DFT results

| compound | symmetry | method | remark | result |
|---|---|---|---|---|
| trigonal SnNi2MnSc2 | P-3m1 | r2SCAN | another spin order may be lower | net moment 4.50 μB/formula unit |
| hexagonal Cr2N9H24I3 | P6_3/mmc | r²SCAN+rVV10 | - | total magnetic moment 0.00 μB per formula unit |